Simulation summary

V3Sb2Se3 (P-62m) by PET-OMat-S (machine-learned potential) → cell volume 164.1 Å³, number of formula units Z 1
Sc2In3Al3S12 (#149) by r2SCAN → cell volume V 624.0 Å³, number of formula units Z 1
Zn2Ga2Te3 (I41/amd) by r²SCAN+rVV10 → volume of the conventional unit cell (Z = 4) 785.1 Å³
Co2PtNiSi4 (Pm) by GFN1-xTB (tight binding) (remark: doubtful: it relaxed to a cell whose proportions differ from the given one's by over 8%) → volume of the unit cell (8 atoms) 109.3 Å³
FeAs3O7 (#20) by PBEsol (remark: not the ground state) → conventional cell volume (44 atoms) 481.6 Å³
TiNiIn (#194) by PET-OMat-S (machine-learned potential) → unit cell volume 95.22 Å³, number of formula units Z 2, volume per atom 15.87 Å³
GdPd5Al2 (I4/mmm) by r2SCAN → cell volume 253.6 Å³, number of formula units Z 2, volume per atom 15.85 Å³
LaRuGa5 (P4/mmm) by PBEsol → unit-cell volume 133.1 Å³, number of formula units Z 1
Sn2TiSe6 (#12) by rVV10 → cell volume (Z = 2) 462.7 Å³
IrPt3 (#139) by SOGGA → conventional cell volume 116.8 Å³, number of atoms in the cell 8
Mg3VO4 (#65) by r²SCAN+U → volume of the conventional unit cell (Z = 2) 152.2 Å³
MgCd3S4 (#31) by r2SCAN → unit-cell volume (16 atoms) 393.8 Å³
Sr2Y2AgAuSe6 (#38) by r²SCAN-L → unit cell volume (Z = 2) 615.1 Å³
Ge5C (#119) by PET-OMAD-S (machine-learned potential) → unit cell volume (Z = 2) 224.3 Å³
MgNiAgIn (#216) by PBEsol → volume of the conventional unit cell (16 atoms) 259.7 Å³
Sc6MoAs2 (#189) by r2SCAN → unit cell volume 185.8 Å³, number of atoms in the cell 9
Rh2O3(II)-type Ga2O3 by PET-OMat-S+D3(BJ) (machine-learned potential) → conventional cell volume (Z = 4) 193.4 Å³
CaYAgIn (#216) by r²SCAN+rVV10 → unit cell volume 406.4 Å³, number of atoms in the cell 16
HfTi2Fe (#123) by LDA → volume of the unit cell 59.96 Å³, number of atoms in the cell 4
berndtite (SnS2) (#164) by PBE+D3(BJ) → cell volume (3 atoms) 67.55 Å³, volume per atom 22.52 Å³
ScInSSe (#160) by PBEsol → volume of the conventional unit cell (hexagonal axes) 275.4 Å³, number of atoms in the cell 12, volume per atom 22.95 Å³
MgZrNi2 (#123) by PBEsol → conventional cell volume (4 atoms) 59.24 Å³
body-centered cubic Ni by SevenNet-l3i5 (machine-learned potential) → volume of the unit cell 21.73 Å³, number of atoms in the cell 2
ZnSeO4 (#88) by PBEsol (remark: doubtful: it relaxed to a cell whose proportions differ from the given one's by over 8%) → unit cell volume 305.1 Å³, number of atoms in the cell 24, volume per atom 12.71 Å³
bcc Fe (Im-3m) by PBEsol → volume of the unit cell 21.65 Å³, number of atoms in the cell 2, volume per atom 10.82 Å³
MgGeAs2 (#33) by vdW-DF-cx → unit cell volume (Z = 4) 408.3 Å³
CaGe4O9 (C2) by HISS → unit-cell volume 335.6 Å³, number of formula units Z 2
NiAs-type IrSn by LDA → volume of the unit cell 75.02 Å³, number of formula units Z 2
Sc2TiB6 (#191) by r2SCAN → unit-cell volume 85.59 Å³, number of atoms in the cell 9, volume per atom 9.510 Å³
LiAlS2 (P3m1) by PBEsol → conventional cell volume (Z = 1) 78.65 Å³
Li3SbS4 (#217) by r2SCAN → cell volume (16 atoms) 322.7 Å³
MgZrAuZn (#216) by PBEsol → volume of the conventional unit cell (16 atoms) 283.8 Å³